Simulation summary

indium (101) in contact with tetragonal zirconia-type hafnium oxide (001) | r2SCAN+rVV10 | interlayer distance at the interface 2.48 Å
V₃Te (space group Pm3̄n, cubic), (321) slab | DFT (r2SCAN) | γ_surf 1.89 J/m^2
niobium monosulfide (space group P6̄m2, hexagonal) | PBEsol+DMFT | largest persistent d-electron local moment in the paramagnet 0.153 Bohr magnetons | largest instantaneous d-shell moment m_inst 1.718 Bohr magnetons | quasiparticle mass enhancement 1.118
BaCuBi (space group P6₃/mmc, hexagonal), free holes | r2SCAN with spin–orbit coupling (remark: The undoped crystal's own electrons and holes change the coefficient by 10 μV/K or more up to 10²⁰ per cm³ at 300 K, up to 10²⁰ at 600 K and up to 10²⁰ at 900 K, and the second set's often at heavier doping and lower temperature too. Those values, of which some even have their sign reversed, hang on the overlap, and on giving electrons and holes the same relaxation time. r2SCAN can close a real gap) | peak thermoelectric power factor per relaxation time at room temperature 1.3 ×10¹⁰ W/(m K² s) | peak thermoelectric power factor per relaxation time at 600 K 4.8 ×10¹⁰ W/(m K² s)
Ca₂Ni₃CuSi₂ (space group P3m1, trigonal), (101̄0) slab, terminated by half a plane of CaNiCu over 2 Si | DFT (r2SCAN) | WF 3.41 eV
ordered In₀.₅Ga₀.₅N (space group Pmc2₁, orthorhombic), (110) slab | DFT (r2SCAN) | γ_surf 1.52 J/m^2
La₃TaO₇ (space group C222₁, orthorhombic) | DFT (PBEsol) | wavenumber of the lowest-lying optical phonon at the Brillouin zone centre (negative if imaginary) 21.90 1/cm | average electronic part of the relative permittivity 4.845 | long-wavelength index of refraction (isotropic average) 2.201
TmMn₁₂ (space group I4̄m2, tetragonal) | DFT (r2SCAN) | density of states at the Fermi level 0.34 per eV per atom
IrSi₂ (space group Fm3̄m, cubic) | DFT (r2SCAN) | stiffness coefficient c11 221 GPa | stiffness coefficient c12 191 GPa | stiffness coefficient c44 43.1 GPa
Ra₃CaAm₂O₉ (space group P3̄m1, trigonal) | DFT (r2SCAN) | theoretical VBM–CBM gap 1.49 eV
C₁₂H₈CdI₂N₄O (space group P2₁, monoclinic) | r2SCAN+rVV10 | energy separation ΔE to the next valence band 0.00 eV
a-Al-Mg-Si-O (cation ratio Al:Mg:Si = 61:31:8) | r2SCAN+rVV10 (remark: a learned potential made the glass) | harmonic specific heat at 500 K 1.03 J/(g K) | harmonic specific heat at 600 K 1.08 J/(g K)
Hf₄Ni₃Pd (space group Pmm2, orthorhombic) | DFT (r2SCAN) | C_abs/V of a small sphere in water (400–700 nm) 16 μm²/μm³ | C_abs/V of a small sphere in water (700–1350 nm) 5.1 μm²/μm³
1L-GeSe on a palladium (100) electrode | r2SCAN+rVV10 (remark: the sheet didn't stay whole) | work of adhesion W_adh for rigid separation 3.08 J/m^2 | contact work function 5.17 eV | vacuum level (VL) shift due to the added sheet -0.971 eV
CmTeI (space group Pmmn, orthorhombic) | hybrid DFT (HSE06) | theoretical VBM–CBM gap 2.28 eV
Dy₃Zn₁₁ (space group Immm, orthorhombic) | DFT (r2SCAN) (remark: metallic, and in good metals electrons carry most of the heat) | bulk/shear modulus ratio 1.96 | longitudinal sound velocity v_L 4.18 km s⁻¹ | transverse acoustic velocity 2.30 km s⁻¹ | average acoustic velocity 2.57 km s⁻¹ | Debye characteristic temperature 296 K | minimum lattice thermal conductivity κ_min 0.73 W m-1 K-1
LiSn2As2 (space group R-3m) | DFT (PBE) | compressional wave velocity v_p 3.25 km s⁻¹ | transverse acoustic velocity 1.75 km s⁻¹ | Debye characteristic temperature 193 K
Cs₃PaCl₈ (space group I4̄2m, tetragonal) | hybrid DFT (HSE06) | theoretical minimum direct energy gap 3.13 eV | theoretical energy gap including spin-orbit interaction 2.88 eV | theoretical lowest direct bandgap including spin-orbit interaction 2.88 eV
copper metasilicate (space group Pmma, orthorhombic) | r2SCAN+rVV10 | magnetization M 0.00 μB/atom
MgNi₂Bi₄ (space group Cmcm, orthorhombic) | r2SCAN+rVV10 (remark: metallic, and in good metals electrons carry most of the heat) | bulk/shear modulus ratio 2.07 | longitudinal sound velocity v_L 2.68 km s⁻¹ | transverse acoustic velocity 1.45 km s⁻¹ | average acoustic velocity 1.62 km s⁻¹ | Debye characteristic temperature 167 K | minimum lattice thermal conductivity κ_min 0.37 W m-1 K-1
Hf₂Nb₅ (space group R3̄m, rhombohedral) | MACE-MPA-0 (machine-learned potential) | formation enthalpy 0.06 eV atom⁻¹
Pd₈Tl (space group I4/mmm, tetragonal) | DFT (PBEsol) | volume 15.2 Å³ per atom
ferrous chloride (space group C2/m, monoclinic) | r2SCAN+U+rVV10 and HSE06 | ε_∞ 3.36 | ε_ionic 2.79 | optical index n 1.83 | birefringence magnitude 0.197 | normal-incidence reflectivity from ε_∞ 0.086 | electronic polarisability 6.79 Å³ per formula unit [measured: FeCl2 (lawrencite, R-3m): refractive index 1.6 (at 589 nm, rounded)]
sapphire (alumina), nitrogen–nitrogen defect pair (N_{O}–N_{O}) | PBE0 (remark: the host may rearrange around N_O–N_O(+3)) | (+3/+2) level relative to the valence band maximum 1.33 eV
ordered Cd₀.₅Zn₀.₅Se₀.₅Te₀.₅ (space group P3m1, trigonal), -3% biaxial strain in the (0001) plane | Stillinger-Weber (force field) | wavenumber of the lowest-lying optical phonon at the Brillouin zone centre (negative if imaginary) 40.60 1/cm
BiInO₄ (space group P2/c, monoclinic) | r2SCAN+rVV10 | formation enthalpy -1.36 eV atom⁻¹
K₃Cr₃TiO₈ (space group R3̄m, rhombohedral) | r2SCAN+U | principal EFG component V_zz at the K site -6.56 ×10²¹ V/m² | quadrupole asymmetry parameter for potassium 0.51 | size of the K NMR quadrupolar coupling C_Q 9.57 MHz | highest ν_NQR(K) 4.99 MHz | principal EFG component V_zz at the Cr site -1.46 ×10²¹ V/m² | quadrupole asymmetry parameter for chromium 0.45
CuScSn (space group P6₃mc, hexagonal) | hybrid DFT (HSE06) | wavenumber of the lowest-lying optical phonon at the Brillouin zone centre (negative if imaginary) 98.31 1/cm
CuAu-I ordered In₀.₅Ga₀.₅As | DFT (r2SCAN) | theoretical direct band gap 0.297 eV [measured: In0.5Ga0.5As (alloy, F-43m): band gap 0.75 eV]
RbScGeBr₆ (space group P312, trigonal) | PET-OMat-S (machine-learned potential) | wavenumber of the lowest-lying optical phonon at the Brillouin zone centre (negative if imaginary) 23.12 1/cm
SrS2 (space group I4/mcm) | DFT (r2SCAN) | static k value 9.4
BaAgGaF₆ (space group P312, trigonal) | DFT (r2SCAN) | stiffness coefficient c11 83.4 GPa | stiffness coefficient c12 68.4 GPa | stiffness coefficient c13 43.2 GPa | stiffness coefficient c33 55.0 GPa | stiffness coefficient c44 24.4 GPa | stiffness coefficient c15 5.5 GPa